Computed values

rhombohedral Au4ZnGa2 (R-3m)
functional: r²SCAN
interband ε2 (0.5 eV): 76
interband ε2 (0.75 eV): 85
interband ε2 (1 eV): 29
interband ε2 (1.25 eV): 16
interband ε2 (1.5 eV): 12
interband ε2 (2 eV): 15

Hf3Zn2Al4 (C2/m)
functional: r²SCAN
interband ε2 (0.5 eV): 28
interband ε2 (0.75 eV): 23
interband ε2 (1 eV): 22
interband ε2 (1.25 eV): 21
interband ε2 (1.5 eV): 20
interband ε2 (2 eV): 18

monoclinic Sc2TaNbC4 (P2/m)
functional: r²SCAN
interband ε2 (3 eV): 9.6
interband ε2 (5 eV): 10

Ag2CuTeSe4 (I-4)
functional: r2SCAN+rVV10
interband ε2 (0.5 eV): 10
interband ε2 (0.75 eV): 5.1
interband ε2 (1 eV): 6.8
interband ε2 (1.25 eV): 7.1
interband ε2 (1.5 eV): 18
interband ε2 (2 eV): 12

Pd3ScS4 (Pm-3n)
functional: r²SCAN
interband ε2 (0.5 eV): 21
interband ε2 (0.75 eV): 8.2
interband ε2 (1 eV): 5.5
interband ε2 (1.25 eV): 3.9
interband ε2 (1.5 eV): 8.8
interband ε2 (2 eV): 11

tetragonal Sc2Mg2PtCuZn2 (P-4m2)
functional: r²SCAN
interband ε2 (0.5 eV): 102
interband ε2 (0.75 eV): 54
interband ε2 (1 eV): 28
interband ε2 (1.25 eV): 18
interband ε2 (1.5 eV): 11
interband ε2 (2 eV): 6.9

rhombohedral Sr3Pd7Al2 (R-3m)
functional: r²SCAN
interband ε2 (0.5 eV): 67
interband ε2 (0.75 eV): 51
interband ε2 (1 eV): 32
interband ε2 (1.25 eV): 22
interband ε2 (1.5 eV): 21
interband ε2 (2 eV): 16

orthorhombic LaBi2 (Cmmm)
functional: r2SCAN+rVV10
interband ε2 (3 eV): 15
interband ε2 (5 eV): 7.6

rhombohedral ErAu3Al7 (R-3c)
functional: r²SCAN
interband ε2 (3 eV): 22
interband ε2 (5 eV): 7.0

hexagonal BaCu2Au3 (P6/mmm)
functional: r²SCAN
interband ε2 (3 eV): 7.6
interband ε2 (5 eV): 4.2

cubic Sc6Sn2B (Fm-3m)
functional: r²SCAN
interband ε2 (0.5 eV): 40
interband ε2 (0.75 eV): 23
interband ε2 (1 eV): 7.7
interband ε2 (1.25 eV): 7.6
interband ε2 (1.5 eV): 14
interband ε2 (2 eV): 18

CaPd2Au (P4/mmm)
functional: r²SCAN
interband ε2 (3 eV): 12
interband ε2 (5 eV): 5.6

orthorhombic Sc3InB4 (Pmmm)
functional: r²SCAN
interband ε2 (3 eV): 11
interband ε2 (5 eV): 8.8

cubic PdCu4Ag (F-43m)
functional: r²SCAN
interband ε2 (0.5 eV): 64
interband ε2 (0.75 eV): 31
interband ε2 (1 eV): 20
interband ε2 (1.25 eV): 16
interband ε2 (1.5 eV): 18
interband ε2 (2 eV): 21

hexagonal Mo2GaB (P63/mmc)
functional: r²SCAN
interband ε2 (3 eV): 17
interband ε2 (5 eV): 12

monoclinic Zr2Ir4Zn3 (C2/m)
functional: r²SCAN
interband ε2 (0.5 eV): 83
interband ε2 (0.75 eV): 67
interband ε2 (1 eV): 41
interband ε2 (1.25 eV): 27
interband ε2 (1.5 eV): 23
interband ε2 (2 eV): 22